{"compound": "Ba4GeO", "space_group": "C2/c, #15", "method": "r²SCAN", "unit cell volume (24 atoms) [Å³]": 1063}
{"compound": "In25Se24", "space_group": "C2/m, #12", "method": "r2SCAN+rVV10", "unit cell volume [Å³]": 2961, "number of formula units Z": 2}
{"compound": "K2InBr3", "space_group": "Cmcm, #63", "method": "vdW-DF-cx", "unit cell volume (24 atoms) [Å³]": 821.3, "volume per atom [Å³]": 34.22}
{"compound": "GeZrSi2O8", "space_group": "I-4m2, #119", "method": "MACE-MPA-0 (machine-learned potential)", "unit cell volume (Z = 2) [Å³]": 251.2, "volume per atom [Å³]": 10.47}
{"compound": "anti-CdI2-type Ag2O", "method": "BLYP", "unit cell volume (Z = 1) [Å³]": 47.29, "volume per atom [Å³]": 15.76}
{"compound": "Sc5GeSe5", "space_group": "C2/m", "method": "r²SCAN", "unit cell volume (22 atoms) [Å³]": 486.2}
{"compound": "Zr2Os", "space_group": "I4/mcm, #140", "method": "r²SCAN", "unit cell volume (12 atoms) [Å³]": 246.4, "volume per atom [Å³]": 20.53}
{"compound": "ZnFeScO4", "space_group": "P4122, #91", "method": "r2SCAN+U", "unit cell volume (28 atoms) [Å³]": 316.1}
{"compound": "PbF2", "space_group": "P42/mnm", "method": "HSE06", "unit cell volume [Å³]": 124.7, "number of formula units Z": 2}
{"compound": "ScCuSe2", "space_group": "P-3m1, #164", "method": "MACE-MPA-0+D3(BJ) (machine-learned potential)", "unit cell volume (4 atoms) [Å³]": 75.04}
{"compound": "ZrAu2Al", "space_group": "P63/mmc, #194", "method": "HSE06", "unit cell volume (8 atoms) [Å³]": 147.4}
{"compound": "TiCrSi4", "space_group": "P2, #3", "method": "r²SCAN", "unit cell volume (Z = 3) [Å³]": 230.9}
{"compound": "LaNiGe", "space_group": "P4/nmm, #129", "method": "r²SCAN", "unit cell volume (Z = 2) [Å³]": 125.8}
{"compound": "SnO2", "space_group": "Fd-3m, #227", "method": "TPSS", "unit cell volume [Å³]": 713.2, "number of atoms in the cell": 24, "volume per atom [Å³]": 29.72}
{"compound": "Ba3Ir(CN)3", "space_group": "P63/m", "method": "r²SCAN", "unit cell volume (Z = 2) [Å³]": 431.0}
{"compound": "HfSnO4", "space_group": "Cmmm, #65", "method": "TM", "unit cell volume [Å³]": 149.1, "number of atoms in the cell": 12}
{"compound": "Na3Sr2TaS6", "space_group": "C2/m, #12", "method": "r²SCAN", "unit cell volume (Z = 2) [Å³]": 563.8, "volume per atom [Å³]": 23.49}
{"compound": "Cd2Pb3O8", "space_group": "C2/m, #12", "method": "PBEsol", "unit cell volume (26 atoms) [Å³]": 392.8, "volume per atom [Å³]": 15.11}
{"compound": "ScPtPdIn", "space_group": "F-43m", "method": "SCAN", "unit cell volume (16 atoms) [Å³]": 273.9}
{"compound": "UTiNi2H6", "space_group": "Amm2, #38", "method": "r²SCAN", "unit cell volume (Z = 2) [Å³]": 161.6, "volume per atom [Å³]": 8.080}
{"compound": "MgRhPtAu", "space_group": "Pmmm, #47", "method": "HSE06", "unit cell volume (4 atoms) [Å³]": 61.55}
{"compound": "Pb2UO2(TeO3)3", "space_group": "P21/c", "method": "r²SCAN", "unit cell volume (68 atoms) [Å³]": 1106}
{"compound": "CoS2", "space_group": "C2/m", "method": "PBEsol", "unit cell volume (Z = 10) [Å³]": 417.0}
{"compound": "Nb2CN", "space_group": "Pmmm, #47", "method": "PBE", "unit cell volume [Å³]": 176.8, "number of formula units Z": 4}
{"compound": "BaCaZr2O6", "space_group": "P4/mmm, #123", "method": "rigid-ion Morse (force field)", "unit cell volume (10 atoms) [Å³]": 144.0, "volume per atom [Å³]": 14.40}
{"compound": "Ga4Al2As5Sb", "space_group": "P3m1, #156", "method": "GFN1-xTB (tight binding)", "unit cell volume (12 atoms) [Å³]": 286.5}
{"compound": "Ca2Zn2Br", "space_group": "P63/mmc, #194", "method": "r2SCAN+rVV10", "unit cell volume (10 atoms) [Å³]": 253.4}
{"compound": "Be3Mg2CdSe6", "space_group": "C2, #5", "method": "r²SCAN", "unit cell volume (24 atoms) [Å³]": 523.0}
{"compound": "LiFePO4", "space_group": "Pnma, #62", "method": "r2SCAN+U", "unit cell volume [Å³]": 290.6, "number of atoms in the cell": 28}
{"compound": "Li2SiO3", "space_group": "Cmc21, #36", "method": "rigid-ion Morse (force field)", "unit cell volume (Z = 4) [Å³]": 240.5}
{"compound": "GeRuSe4", "space_group": "Cmmm, #65", "method": "PET-OMAD-S (machine-learned potential)", "unit cell volume (12 atoms) [Å³]": 259.2}
{"compound": "Sn2Ge2Se3Te", "space_group": "Pm, #6", "method": "rev-vdW-DF2", "unit cell volume (8 atoms) [Å³]": 212.0}